First-principles data

rMS-RPBEl gives a Ti_Cr center in B₂CrTa₂ (P4/mbm, #127) (1 in 6) a mean density of states in a window of roughly ±0.4 eV centred on EF of 0.303 states/eV per atom.

r²SCAN+D3(BJ) gives a Cl_O center (site 3 of 3) in CuInO₃ (R3m, #160) (1 in 21) a mean density of states in a window of roughly ±0.4 eV centred on EF of 0.401 states/eV per atom.

rev-vdW-DF2 gives SSe₇Sn₂Ta₂ (P3m1, #156) (+1.6% biaxial strain in the (0001) plane, other dimensions held) a mean density of states in a window of roughly ±0.4 eV centred on EF of 0.380 states/eV per atom, a strain energy of 5.482 meV/atom and a mean in-plane stress σ∥ (positive = tensile) of 2.258 GPa.

r²SCAN gives a Hg_Al center (next to 6 Al, 1 Co, 1 Cu and 3 Rh) in Al₆CoCu₂Rh (P3m1, #156) (1 in 18) a mean density of states in a window of roughly ±0.4 eV centred on EF of 0.366 states/eV per atom.